| Compound | Symmetry | Functional | Result |
|---|---|---|---|
| Mg$_2$ZrPd | P4/mmm, No. 123 | r2SCAN | unit-cell volume (4 atoms) 75.89 Å³; volume per atom 18.97 Å³ |
| CaZrTi2O7 | C2 | revTPSS | unit-cell volume 315.6 Å³; number of formula units Z 2 |
| Hf$_3$Si$_3$N$_8$ | Pm, No. 6 | PBEsol | unit-cell volume 186.0 Å³; number of atoms in the cell 14; volume per atom 13.29 Å³ |
| PbGe | P6$_3$mc, No. 186 | PET-MAD-S 1.6 (machine-learned potential) | unit-cell volume 128.9 Å³; number of atoms in the cell 4 |
| Y$_2$ScH$_3$I$_6$ | Cm, No. 8 | PET-OMat-S+D3(BJ) (machine-learned potential) | unit-cell volume 594.0 Å³; number of atoms in the cell 24 |
| Zn$_2$GeSiSb$_4$ | I-4, No. 82 | r2SCAN | unit-cell volume 447.3 Å³; number of atoms in the cell 16 |
| cinnabar-type HgTe | - | r2SCAN+rVV10 | unit-cell volume 186.0 Å³; number of atoms in the cell 6 |
| ZnIn$_2$Te$_4$ | I-4, No. 82 | SCAN | unit-cell volume (14 atoms) 475.3 Å³ |
| LiSc2TaN4 | P21/m | r2SCAN | unit-cell volume 176.0 Å³; number of atoms in the cell 16 |
| KNaSbNbO$_6$ | F-43m, No. 216 | PBE | unit-cell volume 508.7 Å³; number of formula units Z 4 |
| Sc$_4$Ag$_2$PdAl | R-3m, No. 166 | PBEsol | unit-cell volume (hexagonal axes) 451.3 Å³; number of formula units Z 3 |
| CuRh$_3$ | I4/mmm, No. 139 | r2SCAN | unit-cell volume (8 atoms) 105.9 Å³ |
| Fe$_2$CoPd$_2$Ni$_3$ | Pmm2, No. 25 | PBE | unit-cell volume (Z = 1) 98.93 Å³; volume per atom 12.37 Å³ |
| AlAsO$_4$ | I4$_1$md, No. 109 | r2SCAN+rVV10 | unit-cell volume (24 atoms) 213.8 Å³ |
| Sc$_2$Se$_3$ | R-3m, No. 166 | r2SCAN | unit-cell volume (hexagonal axes, Z = 3) 375.6 Å³ |
| LaGa | Pm-3m, No. 221 | HSEsol | unit-cell volume 52.06 Å³; number of formula units Z 1 |